Calculated properties

| Formula | Symmetry | Method | Remark | Result |
|---|---|---|---|---|
| titanium(IV) selenide (TiSe2) | Fd-3m | r2SCAN+rVV10 | - | cell volume V (48 atoms) 1061 Å³; volume per atom 22.10 Å³ |
| AlCl3 | C2/m | optB88-vdW | - | unit cell volume (16 atoms) 354.2 Å³; volume per atom 22.14 Å³ |
| CrZnK2F6 | P4/mmm | r2SCAN+U | - | cell volume (10 atoms) 139.1 Å³ |
| Al4SbAs3 | P-43m | SevenNet-0 (machine-learned potential) | - | unit-cell volume (8 atoms) 199.6 Å³ |
| AgAu | P-6m2 | LDA | - | unit cell volume (2 atoms) 32.94 Å³ |
| L12 Au3Ni | - | GGA-PBEsol | - | cell volume V 61.64 Å³; number of formula units Z 1 |
| elemental silicon (Si) | I-43m | r²SCAN | - | unit-cell volume (46 atoms) 1018 Å³ |
| GaNaH2 | Cmcm | PET-OMAD-S (machine-learned potential) | - | unit cell volume (16 atoms) 228.0 Å³; volume per atom 14.25 Å³ |
| Ru3Th | R-3m | r²SCAN | - | cell volume V (hexagonal axes) 641.9 Å³; number of atoms in the cell 36 |
| Bi2SbS3 | P3m1 | PBE+rVV10L | - | unit cell volume (Z = 2) 323.6 Å³ |
| FeB-type hafnium monosilicide | Pnma | r2SCAN-L | - | cell volume 135.2 Å³; number of formula units Z 4 |
| rock-salt lead(II) selenide | Fm-3m | r2SCAN+rVV10 | - | volume of the conventional unit cell 231.9 Å³; number of formula units Z 4; volume per atom 28.99 Å³ |
| PtNiSi | P4/nmm | r²SCAN | - | volume of the conventional unit cell (6 atoms) 75.91 Å³ |
| Au2Nb | P6/mmm | GGA-PBEsol | - | unit cell volume (3 atoms) 50.50 Å³ |
| ScAl2N3 | P3m1 | MACE-MPA-0 (machine-learned potential) | - | unit-cell volume (Z = 1) 71.94 Å³; volume per atom 11.99 Å³ |
| RbH2SBr | Pmma | r2SCAN+rVV10 | - | volume of the conventional unit cell 266.9 Å³; number of formula units Z 2 |
| SnCs2Cl4Br2 | I4/mmm | HSE | - | unit cell volume 636.1 Å³; number of formula units Z 2; volume per atom 35.34 Å³ |
| bixbyite indium sesquioxide | Ia-3 | r2SCAN+rVV10 | - | volume of the conventional unit cell (80 atoms) 1039 Å³ |
| Cu4SeTe3 | P4mm | vdW-DF-cx | - | volume of the conventional unit cell 170.5 Å³; number of formula units Z 1 |
| AgIrTi4 | P4/mmm | MACE-MPA-0 (machine-learned potential) | - | conventional cell volume 98.23 Å³; number of atoms in the cell 6 |
| HfY14CaON15 | P4/mmm | r2SCAN+D4 | - | unit cell volume (32 atoms) 457.3 Å³ |
| AlZn2Cu | I4/mmm | r2SCAN+D4 | - | unit-cell volume (8 atoms) 107.9 Å³; volume per atom 13.49 Å³ |
| TiHfGe2Si2 | F222 | GGA-PBE | - | cell volume V 388.0 Å³; number of formula units Z 4 |
| HfSi4CGe4 | R3m | CHGNet 0.3.0 (machine-learned potential) | doubtful: it relaxed to a cell whose proportions differ from the given one's by over 8% | volume of the conventional unit cell (hexagonal axes, Z = 3) 555.1 Å³; volume per atom 18.50 Å³ |
| ZrSnSe4 | I-4 | GGA-PBEsol | - | volume of the unit cell (Z = 2) 364.4 Å³ |
| VSi2O6 | C2/c | CHGNet 0.3.0 (machine-learned potential) | - | unit cell volume 422.6 Å³; number of atoms in the cell 36 |
| VAg3Te4 | P-43m | HISS | - | unit-cell volume 276.1 Å³; number of formula units Z 1; volume per atom 34.51 Å³ |
| Ca6Te2Se3 | C2/m | GGA-PBEsol | - | cell volume V (22 atoms) 644.7 Å³ |
| Ru2CaBaO6 | P3m1 | GGA-PBEsol | - | unit cell volume 138.4 Å³; number of formula units Z 1; volume per atom 13.84 Å³ |
| InGaSbP | I212121 | PET-MAD-S 1.6 (machine-learned potential) | - | volume of the conventional unit cell 431.4 Å³; number of atoms in the cell 16 |
| ZnCdMgS3 | P3m1 | GGA-PBE | - | unit-cell volume (6 atoms) 138.3 Å³ |
| SnHgCuAgSe4 | Ama2 | SevenNet-0 (machine-learned potential) | - | cell volume 872.9 Å³; number of atoms in the cell 32; volume per atom 27.28 Å³ |